First-principles data

At the r2SCAN+rVV10 level, BaPdNpTe3 (space group P21/m) shows an absolute value of the spin moment μ$_S$ at the Np site (SOC included) of 3.59 μB and a net spin moment μ$_S$ from a spin-orbit calculation of 3.64 μB per formula unit. At the r2SCAN level, Ni$_2$Pt (space group Pm, monoclinic) shows an absolute value of the spin moment μ$_S$ at the Ni site (SOC included) of 0.88 μB, an absolute value of the spin moment μ$_S$ at the Pt site (SOC included) of 0.38 μB and a net spin moment μ$_S$ from a spin-orbit calculation of 1.98 μB per formula unit. At the r2SCAN level, SrCmN$_2$ (space group R$\bar{3}$m, rhombohedral) shows a Cm spin moment magnitude (with SOC) of 5.92 μB, an absolute value of the spin moment μ$_S$ at the N site (SOC included) of 0.33 μB and a net spin moment μ$_S$ from a spin-orbit calculation of 5.85 μB per formula unit. According to r2SCAN+U+rVV10, HgMnBr$_5$ (space group P$\bar{1}$, triclinic) has an absolute value of the spin moment μ$_S$ at the Mn site (SOC included) of 4.02 μB and a net spin moment μ$_S$ from a spin-orbit calculation of 4.01 μB per formula unit. According to r2SCAN+rVV10, Rb$_2$PaBr$_2$Cl$_4$ (space group I4/mmm, tetragonal) has an absolute value of the spin moment μ$_S$ at the Pa site (SOC included) of 0.85 μB and a net spin moment μ$_S$ from a spin-orbit calculation of 0.94 μB per formula unit. At the r2SCAN level, Zr$_3$TaV$_8$ (space group R3m, rhombohedral) shows an absolute value of the spin moment μ$_S$ at the Ta site (SOC included) of 0.15 μB and a net spin moment μ$_S$ from a spin-orbit calculation of 2.54 μB per formula unit. At the r2SCAN level, Ag$_2$PbInF$_8$ (space group P$\bar{1}$, triclinic) shows an absolute value of the spin moment μ$_S$ at the Ag site (SOC included) of 0.31 μB and a net spin moment μ$_S$ from a spin-orbit calculation of 0.97 μB per formula unit. According to r2SCAN, La$_2$Rh$_3$IrAs$_4$ (space group P$\bar{4}$m2, tetragonal) has an absolute value of the spin moment μ$_S$ at the Ir site (SOC included) of 0.14 μB and a net spin moment μ$_S$ from a spin-orbit calculation of 0.37 μB per formula unit. At the r2SCAN level, K$_2$CePuO$_6$ (space group Fm$\bar{3}$m, cubic) shows an absolute value of the spin moment μ$_S$ at the Pu site (SOC included) of 1.86 μB. At the r2SCAN level, ZnPtF5 (space group C2/c) shows an absolute value of the spin moment μ$_S$ at the Pt site (SOC included) of 0.38 μB. At the r2SCAN level, NpCuAsH (space group P4/nmm, tetragonal) shows an absolute value of the spin moment μ$_S$ at the Np site (SOC included) of 3.12 μB. According to r2SCAN+U, BiVO(PO4) (space group P-1) has an absolute value of the spin moment μ$_S$ at the V site (SOC included) of 2.24 μB. According to r2SCAN+rVV10, K$_3$SbCl$_7$ (space group Cm, monoclinic) has an absolute value of the spin moment μ$_S$ at the Sb site (SOC included) of 0.18 μB. At the r2SCAN level, ZrCo$_2$Pt (space group P4/mmm, tetragonal) shows an absolute value of the spin moment μ$_S$ at the Zr site (SOC included) of 0.30 μB, an absolute value of the spin moment μ$_S$ at the Co site (SOC included) of 1.32 μB and a net spin moment μ$_S$ from a spin-orbit calculation of 1.82 μB per formula unit. According to r2SCAN, Li$_4$PaNp$_3$S$_8$ (space group R$\bar{3}$m, rhombohedral) has an absolute value of the spin moment μ$_S$ at the Pa site (SOC included) of 0.97 μB, an absolute value of the spin moment μ$_S$ at the Np site (SOC included) of 3.52 μB and a net spin moment μ$_S$ from a spin-orbit calculation of 13.55 μB per formula unit. According to r2SCAN+U, Li2HgPuCl8 (space group P2/m) has an absolute value of the spin moment μ$_S$ at the Pu site (SOC included) of 3.67 μB and a net spin moment μ$_S$ from a spin-orbit calculation of 3.86 μB per formula unit.